When Ba5BiP2 (space group I4/mcm) is calculated with r²SCAN+rVV10, the Bader volume averaged over Ba sites is 32.1 Å^3, the Bader volume averaged over Bi sites is 63.5 Å^3 and the Bader volume averaged over P sites is 38.8 Å^3.

We ran WC on Sr2InO4 (space group I4/mmm) and found that its ΔHf is -2.3 eV per atom.

We ran r²SCAN on Rb2PaNp3O12 (space group P1) and found that its atomic volume is 20 A^3/atom.

When CuAl (space group P2_13) is calculated with r²SCAN, the absolute value of eQV_zz/h at the aluminum nucleus is 4.11 MHz and the highest-frequency Al NQR line is 1.23 MHz.

We ran HSE on Be2GeSiAs4 (space group I-4) (remark: doubtful: it includes the strain energy of another functional's geometry) and found that its ΔHf is -0.3 eV per atom.

When Ti3TaN4 (space group Pm-3m) is calculated with r²SCAN, the stiffness coefficient c11 is 673 GPa, the stiffness coefficient c12 is 134 GPa and the stiffness coefficient c44 is 156 GPa.

When the Se self-interstitial in K2AgAs3Se6 (space group P2_1/c) is calculated with HSE (remark: further charges may be stable), the (0/2+) thermodynamic transition level above the valence band edge is 0.44 eV, the (0/2+) thermodynamic transition level below the conduction band edge is 1.69 eV, the (2−/0) thermodynamic transition level above the valence band edge is 1.61 eV and the (2−/0) thermodynamic transition level below the conduction band edge is 0.53 eV.

When Cu3Y2AlO6 (space group C2/m) is calculated with GGA-PBEsol, the ΔHf is -2.3 eV per atom.

We ran WC on NaAlS2 (space group P-3m1) and found that its lowest zone-center optical phonon frequency (negative if imaginary) is 147.4 cm^-1.

We ran HSE06+D3(BJ) on C12H8N2Te4 (space group P-1) and found that its calculated VBM–CBM gap is 0.0 eV.

We ran HSE on Sn in place of Si at the interface of NiSi(100) on Si(111) (1.3×10¹⁴ per cm²) (remark: an idealized interface; the same calculation in r2SCAN failed its lab check) and found that its barrier height for electrons (ΦB,n) is 0.40 eV and its SBH for holes is 0.75 eV.

When Zn3(OH)2F4 (space group Pnnm) is calculated with r²SCAN, the distance to the convex hull is 4 meV atom⁻¹, the crystal binding energy relative to isolated atoms is 3.68 eV per atom and the density is 4.66 g/cm³.

We ran r²SCAN on Mo2Pt9Zn (space group P4/mmm) and found that its K0 is 258 GPa.

When Mg in an interstitial position in ZnO (under the most favorable growth conditions for the defect) is calculated with r²SCAN with HSE06 band edges (remark: further charges may be stable), the formation energy in the +2 charge state with the Fermi level at the valence band maximum is -1.71 eV, the formation energy in the +1 charge state with the Fermi level at the valence band maximum is 0.68 eV and the formation energy in the 0 charge state with the Fermi level at the valence band maximum is 3.18 eV.

When Pm-3m MgPd(110) on Cmcm ZrSi2(001) is calculated with r²SCAN+rVV10, the ideal work of separation (W_sep) is 2.44 J/m², the shortest interatomic distance across the interface is 2.32 angstrom and the contact potential difference Φ(MgPd) − Φ(ZrSi2) is -0.210 eV.

When Sr2MnHfS5 (space group Cmc2_1) is calculated with r²SCAN (remark: without LO-TO splitting), the top zone-centre optical mode is 358 cm^-1.

When a dilute Y impurity in Ni3PtSi4 (space group P2_1/m) is calculated with r²SCAN (remark: it replaces Si; with a chemical potential of -0.31 eV for the replaced atom), the impurity solution energy relative to its pure element is 0.17 eV.

We ran r²SCAN with HSE06 band edges on antisite Mg on the Zr sublattice in MgZrN2 (space group I4_1/amd) (under the most favorable growth conditions for the defect) (remark: further charges may be stable) and found that its midgap formation energy is 1.74 eV.

When Pd4Cu5Ge (space group P-1) is calculated with r²SCAN, the stiffness coefficient c11 is 264 GPa, the stiffness coefficient c12 is 117 GPa, the stiffness coefficient c13 is 128 GPa, the stiffness coefficient c22 is 247 GPa, the stiffness coefficient c23 is 131 GPa and the stiffness coefficient c33 is 262 GPa.

We ran r²SCAN+rVV10 on WSe2(0001) on top of RbTbSe2(0001) and found that its ideal work of separation (W_sep) is 0.25 J/m², its shortest interatomic distance across the interface is 3.47 angstrom and its interfacial dipole is 2.16 eV.

When SiBr4 (space group P21/c) is calculated with r²SCAN+rVV10, the shear modulus G is 5.2 GPa, the Young's modulus (Y) is 12.9 GPa, the negative ratio of transverse to axial strain is 0.23, the density is 3.52 g/cm³, the bulk modulus is 8.0 GPa and the AU is 0.18. In experiments on SiBr4 (cubic, Pa-3), the density is 3.292 g/cm³ (194 K).

When Ni13Ga2 (space group P-1) is calculated with r²SCAN, the Ni 3d partial density of states at the Fermi level per eV per Ni atom is 1.06, the Ga 4s partial density of states at the Fermi level per eV per Ga atom is 0.068 and the Ga 4p partial density of states at the Fermi level per eV per Ga atom is 0.20.

We ran r²SCAN+rVV10 on amorphous In8As20Te26Se46 (remark: a learned potential made the glass; this method failed its lab check; its conductivities tend to be low) and found that its 100 K thermal conductivity by the Allen-Feldman (AF) method is 0.131 W m⁻¹ K⁻¹, its 150 K thermal conductivity by the Allen-Feldman (AF) method is 0.137 W m⁻¹ K⁻¹, its 200 K thermal conductivity by the Allen-Feldman (AF) method is 0.140 W m⁻¹ K⁻¹, its 250 K thermal conductivity by the Allen-Feldman (AF) method is 0.141 W m⁻¹ K⁻¹, its 400 K thermal conductivity by the Allen-Feldman (AF) method is 0.142 W m⁻¹ K⁻¹ and its 500 K thermal conductivity by the Allen-Feldman (AF) method is 0.142 W m⁻¹ K⁻¹.

When Mg2NiO4 (space group Cmmm) is calculated with r²SCAN, the atomic volume is 10 A^3/atom.